{"compound": "HfNCl", "space_group": "Pmmn", "method": "PBE+D3", "mean atomic volume [A^3/atom]": 19}
{"compound": "La2CBr2", "space_group": "R-3m, rhombohedral", "method": "rev-vdW-DF2", "mean atomic volume [A^3/atom]": 28}
{"compound": "PbInI5", "space_group": "P4/n, tetragonal", "method": "r²SCAN+rVV10", "mean atomic volume [A^3/atom]": 43}
{"compound": "Th3RhIr2P3", "space_group": "I41md, tetragonal", "method": "DFT (r2SCAN)", "mean atomic volume [A^3/atom]": 20}
{"compound": "Li2Er8H8S9", "space_group": "R-3m, rhombohedral", "method": "DFT (r2SCAN)", "mean atomic volume [A^3/atom]": 15}
{"compound": "Na4TiS4", "space_group": "P42/nmc, tetragonal", "system": "non-spin-polarized", "method": "r²SCAN+rVV10", "mean atomic volume [A^3/atom]": 22}
{"compound": "InAlP2", "space_group": "P-4m2", "system": "+1.6% biaxial strain in the (100) plane", "method": "DFT-PBEsol", "mean atomic volume [A^3/atom]": 23}
{"compound": "HgCdPb3", "space_group": "I4mm, tetragonal", "method": "DFT (r2SCAN)", "mean atomic volume [A^3/atom]": 28}